Simulation summary

[DFT-r2SCAN] RbTl₂Cu₂F₇ (space group I4/mmm): average volume per atom = 15.4 A^3/atom
[r2SCAN+rVV10] Ba₆Zn₆ZrS₁₄ (space group I4/mcm): formation energy per atom = -1.76 eV atom⁻¹
[DFT-r2SCAN] NH₄CmP₄O₁₂ (space group C2/c): distance between the nearest nitrogen and hydrogen atoms = 1.03 Å, distance between the nearest phosphorus and oxygen atoms = 1.48 Å, Cm–O nearest-neighbor distance = 2.41 Å
[DFT-r2SCAN] ordered YSe₀.₇₅S₀.₂₅ (space group Pm3̄m): average interband ε₂ between 800 and 2500 nm = 2.1
[DFT-r2SCAN] zinc-blende gallium phosphide, at 600 kelvin: force from third-order IFCs as % of that from second-order IFCs at classical thermal displacements = 22, percentage contribution of four-phonon processes to the scattering of heat-carrying phonons = 27, tunnelling contribution as a percentage of thermal conductivity = 1
[DFT-r2SCAN] Ba₂AgAl₃ (space group Cm): Ba 5d partial density of states at the Fermi level per eV per Ba atom = 0.74, Ag 4d partial density of states at the Fermi level per eV per Ag atom = 0.070, Al 3p partial density of states at the Fermi level per eV per Al atom = 0.53
[DFT-r2SCAN] Ba₂NiCuAs₂ (space group P6̄m2): zz component of the Ba electric-field-gradient tensor in its principal axis system = -9.93 ×10²¹ V/m², EFG asymmetry parameter η at the Ba site = 0.00, abs(CQ) for Ba = 56.7 MHz, highest zero-field quadrupole resonance frequency of the Ba nuclei = 28.3 MHz, zz component of the Cu electric-field-gradient tensor in its principal axis system = 9.16 ×10²¹ V/m², EFG asymmetry parameter η at the Cu site = 0.00
[r2SCAN with HSE06 band edges] ZnSiAsP (space group Cc), C atom occupying a P lattice site (CP), in the growth regime where the defect forms most readily: E_form (EF at midgap) = 1.52 eV
[HSE06+D3] H (space group I4/mmm), at 1 GPa (remark: doubtful: two programs disagree under rVV10): unit cell dimension a = 2.941 Å, lattice parameter c = 3.908 Å, mean nearest-neighbour distance = 0.743 Å, shortest H–neighbor distance in the first coordination shell = 0.743 Å, maximum distance from H to its first-shell neighbors = 0.743 Å, ΔV/V0 = -19.90 %
[DFT-PBEsol] B20 RuGe, under uniaxial strain of +2% in the [111] direction: lowest zone-centre optic mode frequency (negative when imaginary) = 116.5 cm-1
[r2SCAN+rVV10] C13H9ClO2 (space group P-1): carbon 2p occupation number per atom = 2.8, occupied C 2p band center relative to the valence band maximum = -4.33 eV, hydrogen 1s occupation number per atom = 0.7, occupied H 1s band center relative to the valence band maximum = -5.30 eV, oxygen 2p occupation number per atom = 4.5, occupied O 2p band center relative to the valence band maximum = -3.85 eV
[r2SCAN+rVV10] Fm-3m Au(111) on Fm-3m SrO(100) (remark: this method failed a lab check: work of separation): work per unit area to separate the interface into two free surfaces = 0.845 J m⁻²